compound, symmetry, functional, result
monoclinic Rb3Au3Cl8, "C2/c, #15", r²SCAN+rVV10, average Rb Bader charge 0.88 e; average Au Bader charge 0.51 e; average Cl Bader charge -0.52 e
CaGeSiO5, C2/c, DFT (r2SCAN), average Ca Bader charge 1.63 e; average Ge Bader charge 2.62 e; average Si Bader charge 3.31 e; average O Bader charge -1.51 e
tetragonal RuSe, "P4/nmm, #129", r²SCAN+rVV10, average Ru Bader charge 0.20 e; average Se Bader charge -0.20 e
monoclinic CdInI3, "C2/m, #12", r²SCAN+rVV10, average Cd Bader charge 0.82 e; average In Bader charge 0.66 e; average I Bader charge -0.49 e
WMo2Cr, P4/mmm, DFT (r2SCAN), average W Bader charge -0.13 e; average Mo Bader charge -0.05 e; average Cr Bader charge 0.24 e
monoclinic Ba3MgNp2O9, "C2, #5", r²SCAN+U, average Ba Bader charge 1.59 e; average Mg Bader charge 1.76 e; average Np Bader charge 2.61 e; average O Bader charge -1.31 e
Ir2ZnGe, P4/mmm, DFT (r2SCAN), average Ir Bader charge -0.67 e; average Zn Bader charge 0.69 e; average Ge Bader charge 0.65 e
triclinic Pd13Sb2, "P-1, #2", DFT (r2SCAN), average Pd Bader charge -0.11 e; average Sb Bader charge 0.74 e
orthorhombic K2Ni3Te4, "Fmmm, #69", r²SCAN+rVV10, average K Bader charge 0.80 e; average Ni Bader charge 0.03 e; average Te Bader charge -0.42 e
hexagonal zirconium diselenide, "P63/mmc, #194", r²SCAN+rVV10, average Zr Bader charge 1.98 e; average Se Bader charge -0.99 e
cubic barium tin oxide, -, DFT (r2SCAN), average Ba Bader charge 1.58 e; average Sn Bader charge 2.59 e; average O Bader charge -1.39 e
triclinic Ni7PdPt3, "P1, #1", DFT (r2SCAN), average Ni Bader charge 0.26 e; average Pd Bader charge -0.22 e; average Pt Bader charge -0.53 e
Rb2NiHCl6, C2/m, r²SCAN+U+rVV10, average Rb Bader charge 0.87 e; average Ni Bader charge 1.16 e; average H Bader charge 0.42 e; average Cl Bader charge -0.56 e
Ba3Ag2Zn3, Cmcm, DFT (r2SCAN), average Ba Bader charge 1.16 e; average Ag Bader charge -0.87 e; average Zn Bader charge -0.58 e
orthorhombic LaScCu3, "Cmcm, #63", DFT (r2SCAN), average La Bader charge 1.39 e; average Sc Bader charge 1.49 e; average Cu Bader charge -0.96 e
Co3AlO6, C2/m, r²SCAN+U, average Co Bader charge 1.56 e; average Al Bader charge 2.59 e; average O Bader charge -1.21 e
Ag14Sn2Te9, P-1, r²SCAN+rVV10, average Ag Bader charge 0.15 e; average Sn Bader charge 0.66 e; average Te Bader charge -0.38 e
orthorhombic Rb2LiHgCl5, "Cmc21, #36", r²SCAN+rVV10, average Rb Bader charge 0.86 e; average Li Bader charge 0.90 e; average Hg Bader charge 0.93 e; average Cl Bader charge -0.71 e
orthorhombic La3Ir4Si4, "Immm, #71", DFT (r2SCAN), average La Bader charge 1.59 e; average Ir Bader charge -1.54 e; average Si Bader charge 0.35 e
triclinic MgSb2H4F16, "P-1, #2", r²SCAN+rVV10, average Mg Bader charge 1.81 e; average Sb Bader charge 3.42 e; average H Bader charge 0.77 e; average F Bader charge -0.73 e
tetragonal MgPd5Cu2, "I4/mmm, #139", DFT (r2SCAN), average Mg Bader charge 1.61 e; average Pd Bader charge -0.38 e; average Cu Bader charge 0.14 e
orthorhombic FeCo4Zn2, "Cmmm, #65", DFT (r2SCAN), average Fe Bader charge 0.25 e; average Co Bader charge -0.09 e; average Zn Bader charge 0.06 e
Sr2Cu4SnAs3, P-4m2, DFT (r2SCAN), average Sr Bader charge 1.41 e; average Cu Bader charge -0.03 e; average Sn Bader charge 0.03 e; average As Bader charge -0.91 e
Ba12SrPd7, R-3, DFT (r2SCAN), average Ba Bader charge 0.81 e; average Sr Bader charge 1.33 e; average Pd Bader charge -1.58 e
trigonal NiTeS, "P3m1, #156", r²SCAN+rVV10, average Ni Bader charge 0.36 e; average Te Bader charge 0.26 e; average S Bader charge -0.61 e
orthorhombic Sc4InAl3, "Pmma, #51", DFT (r2SCAN), average Sc Bader charge 1.26 e; average In Bader charge -1.42 e; average Al Bader charge -1.21 e
monoclinic InSbSe4, "P2/m, #10", r²SCAN+rVV10, average In Bader charge 1.22 e; average Sb Bader charge 1.24 e; average Se Bader charge -0.61 e
monoclinic NiPd2O2(SeO4), "C2/c, #15", r²SCAN+U, average Ni Bader charge 1.37 e; average Pd Bader charge 1.23 e; average Se Bader charge 2.02 e; average O Bader charge -0.97 e
Ca8MgN4, I4/m, DFT (r2SCAN), average Ca Bader charge 1.31 e; average Mg Bader charge -1.83 e; average N Bader charge -2.10 e
monoclinic AgCuSnTe3, "P21/m, #11", r²SCAN+rVV10, average Ag Bader charge 0.17 e; average Cu Bader charge 0.15 e; average Sn Bader charge 0.69 e; average Te Bader charge -0.33 e
orthorhombic Sc4AsSe2, "Cmcm, #63", DFT (r2SCAN), average Sc Bader charge 1.37 e; average As Bader charge -2.07 e; average Se Bader charge -1.71 e
Pt7InSi2, I4/mmm, DFT (r2SCAN), average Pt Bader charge -0.64 e; average In Bader charge 1.14 e; average Si Bader charge 1.67 e